| Compound | Symmetry | Case | Theory | Remark | Result |
|---|---|---|---|---|---|
| LiRbSeCl₆ | P312, no. 149 | - | r²SCAN+rVV10 | - | energy above hull 68 meV/atom; cohesive energy 2.70 eV/atom; density 2.48 g/cm³ |
| CdMgSi₂P₄ | I4̄, no. 82 | vacant magnesium site (VMg) | HSE06 | further charges may be stable | transition level above valence band (-1/-2) 0.91 eV; transition level below conduction band (-1/-2) 1.21 eV |
| La2Mg4RhAg | Amm2 | - | r2SCAN | - | plasma energy (a) 2.8 eV; plasma energy (b) 3.9 eV; plasma energy (c) 2.0 eV |
| AuMnTl₂Br₆ | P1, no. 1 | - | r²SCAN+U+rVV10 | - | energy of formation -0.75 eV per atom |
| La2Cu4Ga3Al | P-4m2 | - | r2SCAN | - | unscreened plasma energy of free electrons 4.79 eV; least unscreened plasma energy over polarisations 4.15 eV; lowest plasmon 13.32 eV; plasmonic quality −ε1/ε2 at 633 nm 0.16; sunlight absorbed by an opaque piece 38 %; daylight through a 10 nm film 32 % |
| W₃Te₂Se₄ | P6̄m2, no. 187 | vacant tellurium site (VTe), defect formation energy minimized over growth conditions | r²SCAN+rVV10 with HSE06 band edges | - | formation energy with Fermi level in mid gap 1.58 eV |
| Fe3Sn | Pm-3n | - | PBEsol+SOC | - | computed band gap 0.00 eV |
| C₆H₁₂N₂O₈ | P2₁/c, no. 14 | - | r²SCAN+rVV10 | - | field gradient Vzz (N) 2.82 ×10²¹ V/m²; field gradient's asymmetry (N) 0.25; quadrupole coupling size (N) 1.40 MHz; highest NQR line (N) 1.13 MHz |
| C₁₄H₁₅BrN₂O | P2₁, no. 4 | - | r²SCAN+rVV10 shifted to the HSE06 gap | - | refractive index at long wavelengths 1.72; electronic permittivity 2.94; refractive index at 589 nm 1.75; birefringence at long wavelengths 0.126; birefringence at 589 nm 0.142; Abbe number 32 |
| Bi₈Te₃ | R3̄m, no. 166 | - | r²SCAN+D4 | - | density 8.75 g/cm³; energy above competing phases 6 meV/atom; states at Fermi level 0.05 per eV per atom |
| WSSe on PtSeTe | - | - | r²SCAN+rVV10 with HSE06 band edges | this method failed a lab check: barrier for holes | hole barrier from the lower sheet into the upper 0.384 eV |
| LaAlTe2 | Pm | holes | r²SCAN + spin-orbit coupling | The undoped crystal's own electrons and holes change the coefficient by 10 μV/K or more up to 10¹⁸ per cm³ at 600 K and up to 10¹⁹ at 900 K, and the second set's often at heavier doping and lower temperature too. Those values hang on the gap, and on giving electrons and holes the same relaxation time. r2SCAN usually makes a gap too narrow. HSE06 gives these bands a gap of 0.56 eV | highest power factor over relaxation time (300 K) 6.0 ×10¹⁰ W/(m K² s); highest power factor over relaxation time (600 K) 22 ×10¹⁰ W/(m K² s); highest power factor over relaxation time (900 K) 42 ×10¹⁰ W/(m K² s) |
| AgAu₂Mg₃ | P4/mmm, no. 123 | - | HSE06 | - | energy of formation -0.48 eV per atom |
| Pd₄Ti₂HfAs₄ | Pm, no. 6 | - | HSE06 + spin-orbit coupling | - | undoped Seebeck coefficient with scattering by density of states (300 K) 21 μV/K; undoped Seebeck coefficient with scattering by density of states (600 K) 21 μV/K; undoped Seebeck coefficient with scattering by density of states (900 K) 22 μV/K |
| RhSr₂PbO₅ | Immm, no. 71 | - | HSE06 | - | computed band gap 0.00 eV |
| Nb2Rh5Si | Pbam | - | r2SCAN | - | unscreened plasma energy of free electrons 2.52 eV; least unscreened plasma energy over polarisations 2.44 eV; lowest plasmon 23.69 eV; sunlight absorbed by an opaque piece 43 %; daylight through a 10 nm film 13 %; width of hyperbolic range 0.00 eV |
| Cr₂Ba₃SbO₉ | Ama2, no. 40 | - | r²SCAN+U | - | site moments (Cr) 2.11 μB |
| La0.375Y0.625ScO3 | Pnma | random alloy | HSE06 | - | gaps to the conduction edge at other points (near k = (0.05, 0.04, 0.25)) 6.09 eV; gaps to the conduction edge at other points (zone-boundary point k = (0.5, 0, 0.5)) 6.40 eV |
| ZnCu₂SiSe₂S₂ | C2, no. 5 | temp. 600 K | r2SCAN | - | median free path (heat carriers) 78 nm; median speed (heat carriers) 2.8 km/s; median lifetime (heat carriers) 23 ps |
| MgPd11P2 | P4/mmm | (201) surface | r2SCAN | - | surface energy 1.57 J/m² |
| K2NpBr2Cl4 | C2/m | - | r²SCAN+rVV10 | - | effective density of valence states at 300 K 8.6e+20 per cm³; distance to the next valence band of its spin 0.00 eV; distance to the valence top of the other spin 0.97 eV |
| NpCaNa₂F₈ | I4̄m2, no. 119 | - | r²SCAN+U | - | computed band gap 2.62 eV |
| Sr2TmBiO6 | P21/c | - | r²SCANh | - | electronic permittivity 3.95; lowest optical vibration at Γ 81 cm⁻¹; highest vibration at Γ, with the longitudinal shift 700 cm⁻¹ |
| Ge₂S₃Te | P3m1, no. 156 | - | rVV10 | - | density of states within about 0.2 eV of the Fermi level 0.371 states/eV per atom |
| Al₅AuSc₆ | Cmmm, no. 65 | - | r2SCAN | - | resistivity times mean free path along worst axis 37.2 ×10⁻¹⁶ Ω m² |
| Te₃Se₄ | C2/m, no. 12 | - | r²SCAN + spin-orbit coupling | The undoped crystal's own electrons and holes change the coefficient by 10 μV/K or more up to 10²¹ per cm³ at 300 K, up to 10²¹ at 600 K and up to 10²¹ at 900 K, and the second set's often at heavier doping and lower temperature too. Those values, of which some even have their sign reversed, hang on the overlap, and on giving electrons and holes the same relaxation time. r2SCAN can close a real gap. HSE06 gives these bands no gap | undoped Seebeck coefficient (300 K) 0 μV/K; undoped Seebeck coefficient (600 K) 4 μV/K; undoped Seebeck coefficient (900 K) 10 μV/K |
| PuAgKS₃ | P2₁/m, no. 11 | - | r²SCAN+rVV10 | - | site moments (Ag) 0.00 μB |
| rosiaite-type calcium metaantimonate | - | hydrogen interstitial (Hᵢ) | DD-RSH-CAM | further charges may be stable | transition level above valence band (+1/0) 6.24 eV; transition level below conduction band (+1/0) 0.46 eV; transition level above valence band (0/-1) 6.53 eV |
| NiCu6 | R-3m | - | PBEsol | - | volume 11.2 Å³ per atom |
| PdRhV₂ | P4/mmm, no. 123 | - | r2SCAN | - | energy of formation -0.30 eV per atom |
| TiN(100) (Fm3̄m) on a TaAs(001) (I4₁md) substrate | - | - | r²SCAN+rVV10 | - | shortest distance across 2.21 Å; contact potential -1.48 eV |
| LaHfTaO6 | P21/c | - | r²SCAN+rVV10 | - | energy of formation -3.67 eV per atom |